Computed values

formula, symmetry, theory, remark, result
BaAu2Te2S6, "P-1, no. 2", r2SCAN+rVV10, -, hole effective mass at 22 degrees from the crystallographic a direction 0.97 m_e; mh* at 8° from [11−1] 1.7 m_e; mh* at 17° from [011] 2.2 m_e
SrVSi2O7, Cmcm, r2SCAN+U, -, bulk modulus B 102 GPa
I41/amd Sn(100) on Fm-3m Li2O(111), -, r2SCAN+rVV10, this method failed a lab check: work of separation, work of separation 0.48 J/m^2
InSb0.9375As0.0625–Mg0.75Hg0.25Te heterointerface on Mg0.75Hg0.25Te(110), -, HSE06 with spin–orbit coupling, a layer has next to no gap, ΔEv (first layer relative to the second layer) 1.143 eV; calculated band gap of the first layer 0.016 eV; calculated band gap of the second layer 1.845 eV
Pu2TiF8, "C2/m, no. 12", r2SCAN+U, -, DOS effective mass md* of the conduction band 20 m_e; effective conduction band density of states (300 K) 2.3e+21 cm^-3; separation between the lowest conduction band and the next one of the same spin 0.09 eV; effective mass (holes) 24 m_e; density-of-states mass md* for holes 18 m_e; VB effective density of states at 300 K 1.9e+21 cm^-3
CdInPS, "R3m, no. 160", G0W0 from r2SCAN (with r2SCAN's spin-orbit coupling added), -, calculated direct QP gap (G₀W₀+SOC) 1.61 eV; smallest vertical gap minus band gap by single-shot GW including spin-orbit effects 0.00 eV
K2TaH7, "C2/c, no. 15", r2SCAN, -, electron effective mass along [001] 0.51 m_e; electron effective mass along [010] 17 m_e
LaCoPdSi2, "I-4m2, no. 119", r2SCAN, -, maximum local spin magnetic moment μ_spin within a sphere 1.53 μB
Sc2MgGa9, "P4/mmm, no. 123", r2SCAN, -, color coordinate L* 90; a* (CIELAB colour) -1; colour coordinate b* 0.00; C* 1
Mg2CdZnSe4, "Amm2, no. 38", PET-OMAD-S+D3(BJ) (machine-learned potential), -, G_Hill 15.22 GPa; modulus of elasticity (Hill average) 41.75 GPa; Poisson's ratio (Voigt–Reuss–Hill average) 0.372; polycrystalline longitudinal elastic wave velocity vl 4.054 km/s; polycrystalline shear wave velocity 1.832 km/s; elastic-constant Debye temperature TD 210.8 K
C13H14N2O2S, "P2_1, no. 4", HSE06, -, calculated lowest direct bandgap 4.23 eV; calculated electronic band gap Eg with SOC included 4.19 eV
Ba2ZnF6, "Cmce, no. 64", r2SCAN, -, elastic modulus c11 95.5 GPa; elastic modulus c12 57.2 GPa; elastic modulus c13 57.1 GPa; elastic modulus c22 102 GPa; elastic modulus c23 51.6 GPa; elastic modulus c33 101 GPa
MoRu2Al, "P4/mmm, no. 123", PET-OMAD-S (machine-learned potential), -, softest optical mode frequency at q = 0 (negative if unstable) 180.4 cm⁻¹
Ni3Ga, "I4/mmm, no. 139", PBEsol, "doubtful: the average over energy may be far from the value at the Fermi level itself, and can even change the other way", average DOS within approximately ±0.2 eV of the Fermi level 1.302 states/eV per atom
Co3Ir, Imm2, r2SCAN, -, real part of the relative permittivity at 633 nm -9.6; dielectric loss factor ε″ at 633 nm wavelength 38
Hf2Cu3Ga4, "Cmce, no. 64", r2SCAN, -, electron occupation of the 4p subshell per gallium atom 2.5; EF-referenced center of mass of the occupied Ga 4p partial DOS -3.60 eV